DFT results

r2SCAN+rVV10 and r2SCAN gives Cs3SbO4 (space group Pnma) a conduction-band Fröhlich electron–phonon coupling constant of 3.39, an electron polaron binding energy Ep of 103 meV, a polaron mass for electrons of 0.95 mₑ, an αh of 10.6 and an average LO phonon energy of 29 meV.

r2SCAN gives Y3PO3 (space group C2/m) a conduction-band Fröhlich electron–phonon coupling constant of 2.50, an electron polaron binding energy Ep of 135 meV, a polaron mass for electrons of 2.6 mₑ, an αh of 1.88, a stabilisation energy of the hole polaron of 102 meV and a m* (hole polaron) of 0.90 mₑ.